{"compound": "GaN", "system": "Cd_Ga-Mn_Ga associate", "method": "DFT-HSE06", "net spin moment (charge +1) [μB]": 2, "net spin moment (charge 0) [μB]": 3, "net spin moment (charge -1) [μB]": 4, "net spin moment (charge -2) [μB]": 5}
{"compound": "3C-SiC", "system": "B_C-V_Si associate", "method": "DFT-HSE06", "remark": "B_C–v_Si(0) can rearrange into a lower defect", "net spin moment (charge 0) [μB]": 1}